First-principles data

* Tl3SmSb2Se6 (space group C2/m): r2SCAN+rVV10 shifted to the HSE06 gap (remark: 4f levels left out) calculated absorption onset relative to the band gap 0.46 eV, E_onset (direct absorption, α = 10/μm) 1.87 eV, absorption coefficient at 589 nm from direct transitions 20 per μm, maximum theoretical PV efficiency for a 0.5-micrometer-thick absorber (direct absorption only) 21.2 %
* ordered Ba₃AsSe₀.₅S₀.₅ (space group P2₁/c, no. 14): r2SCAN+rVV10 shifted to the HSE06 gap calculated absorption onset relative to the band gap 0.16 eV, E_onset (direct absorption, α = 10/μm) 0.73 eV, absorption coefficient at 589 nm from direct transitions 9.1 per μm, maximum theoretical PV efficiency for a 0.5-micrometer-thick absorber (direct absorption only) 9.8 %
* CsCuFe2Br8 (space group C2/m): r2SCAN+U+rVV10 shifted to the HSE06 gap calculated absorption onset relative to the band gap 0.04 eV, E_onset (direct absorption, α = 10/μm) 1.97 eV, absorption coefficient at 589 nm from direct transitions 22 per μm, maximum theoretical PV efficiency for a 0.5-micrometer-thick absorber (direct absorption only) 25.2 %
* Bi₂LaO₄I (space group P4/mmm, no. 123): r2SCAN shifted to the HSE06 gap + spin-orbit coupling calculated absorption onset relative to the band gap 0.26 eV, E_onset (direct absorption, α = 10/μm) 2.93 eV, absorption coefficient at 589 nm from direct transitions 2.8 per μm, maximum theoretical PV efficiency for a 0.5-micrometer-thick absorber (direct absorption only) 20.9 %
* ScYTl₂Te₄ (space group P2/m, no. 10): r2SCAN shifted to the HSE06 gap + spin-orbit coupling calculated absorption onset relative to the band gap 1.09 eV, E_onset (direct absorption, α = 10/μm) 2.20 eV, absorption coefficient at 589 nm from direct transitions 6.8 per μm, maximum theoretical PV efficiency for a 0.5-micrometer-thick absorber (direct absorption only) 6.5 %
* TlBa2FeO5 (space group Cmc21): r2SCAN+U shifted to the HSE06 gap calculated absorption onset relative to the band gap 0.27 eV, E_onset (direct absorption, α = 10/μm) 3.57 eV, absorption coefficient at 589 nm from direct transitions 0.00 per μm, maximum theoretical PV efficiency for a 0.5-micrometer-thick absorber (direct absorption only) 5.4 %
* SrGeSe2 (space group Pmc21): r2SCAN+rVV10 shifted to the HSE06 gap calculated absorption onset relative to the band gap 0.06 eV, E_onset (direct absorption, α = 10/μm) 1.72 eV, absorption coefficient at 589 nm from direct transitions 17 per μm, maximum theoretical PV efficiency for a 0.5-micrometer-thick absorber (direct absorption only) 30.8 %
* Sr2CdReO6 (space group C2/m): r2SCAN shifted to the HSE06 gap calculated absorption onset relative to the band gap 0.09 eV, E_onset (direct absorption, α = 10/μm) 2.65 eV, absorption coefficient at 589 nm from direct transitions 2.8 per μm, maximum theoretical PV efficiency for a 0.5-micrometer-thick absorber (direct absorption only) 21.8 %
* Zr₆O₁₁ (space group Pmm2, no. 25): r2SCAN shifted to the HSE06 gap calculated absorption onset relative to the band gap 0.51 eV, E_onset (direct absorption, α = 10/μm) 2.08 eV, absorption coefficient at 589 nm from direct transitions 11 per μm, maximum theoretical PV efficiency for a 0.5-micrometer-thick absorber (direct absorption only) 18.2 %
* CuGdRaS₃ (space group Cmcm, no. 63): r2SCAN shifted to the HSE06 gap calculated absorption onset relative to the band gap 0.61 eV, E_onset (direct absorption, α = 10/μm) 3.53 eV, absorption coefficient at 589 nm from direct transitions 0.00 per μm, maximum theoretical PV efficiency for a 0.5-micrometer-thick absorber (direct absorption only) 5.4 %
* Np₂BaRb₂S₇ (space group I4/mmm, no. 139): r2SCAN+rVV10 shifted to the HSE06 gap calculated absorption onset relative to the band gap 0.00 eV, E_onset (direct absorption, α = 10/μm) 1.38 eV, absorption coefficient at 589 nm from direct transitions 12 per μm, maximum theoretical PV efficiency for a 0.5-micrometer-thick absorber (direct absorption only) 32.9 %
* PuCeCa₂N₄ (space group P2/m, no. 10): r2SCAN shifted to the HSE06 gap calculated absorption onset relative to the band gap 0.05 eV, E_onset (direct absorption, α = 10/μm) 1.76 eV, absorption coefficient at 589 nm from direct transitions 19 per μm, maximum theoretical PV efficiency for a 0.5-micrometer-thick absorber (direct absorption only) 31.3 %
* InCu₂BSe₄ (space group I4̄, no. 82): r2SCAN shifted to the HSE06 gap calculated absorption onset relative to the band gap 0.03 eV, E_onset (direct absorption, α = 10/μm) 2.64 eV, absorption coefficient at 589 nm from direct transitions 4.1 per μm, maximum theoretical PV efficiency for a 0.5-micrometer-thick absorber (direct absorption only) 27.0 %
* IrAgBr₄ (space group C2/m, no. 12): r2SCAN+rVV10 shifted to the HSE06 gap calculated absorption onset relative to the band gap 0.64 eV, E_onset (direct absorption, α = 10/μm) 2.76 eV, absorption coefficient at 589 nm from direct transitions 0.00 per μm, maximum theoretical PV efficiency for a 0.5-micrometer-thick absorber (direct absorption only) 8.5 %
* Cs2Gd2SeS3 (space group P3m1): r2SCAN+rVV10 shifted to the HSE06 gap calculated absorption onset relative to the band gap 0.56 eV, E_onset (direct absorption, α = 10/μm) 3.55 eV, absorption coefficient at 589 nm from direct transitions 0.00 per μm, maximum theoretical PV efficiency for a 0.5-micrometer-thick absorber (direct absorption only) 2.8 %
* CdPbTeO₆ (space group P3̄1c, no. 163): r2SCAN shifted to the HSE06 gap calculated absorption onset relative to the band gap 0.40 eV, E_onset (direct absorption, α = 10/μm) 3.96 eV, absorption coefficient at 589 nm from direct transitions 0.00 per μm, maximum theoretical PV efficiency for a 0.5-micrometer-thick absorber (direct absorption only) 9.1 %